Calculated properties

| Compound | Symmetry | Case | Functional | n-type Seebeck coefficient S (n = 10²⁰ cm⁻³, T = 600 K, scattering rate ∝ DOS) [uV/K] | Thermoelectric power for 10²⁰ holes/cm³ at 600 K in the DOS scattering model [uV/K] |
|---|---|---|---|---|---|
| KNa2Cu3As2 (potassium sodium copper arsenide) | R-3m | temperature: 600, bands: hse06, doping: 20 | Boltzmann transport with scattering in proportion to the density of states (r2SCAN's bands fitted to HSE06's, with spin-orbit coupling) | -185 | 87 |